hexagonal Ru₃Mg₃Ge₂Si (P6̄2m, no. 189); r2SCAN meta-GGA; energy above hull: 7 meV/atom; cohesive energy: 4.47 eV/atom; states at Fermi level: 0.40 per eV per atom; unenhanced Sommerfeld coefficient: 8.46 mJ/(mol K²); density: 6.80 g/cm³
Li3ScU2Se6 (C2/m); r2SCAN meta-GGA; energy above hull: 27 meV/atom; cohesive energy: 4.55 eV/atom; states at Fermi level: 0.07 per eV per atom; unenhanced Sommerfeld coefficient: 2.0 mJ/(mol K²); density: 6.02 g/cm³; formation energy with spin-orbit coupling: -1.632 eV/atom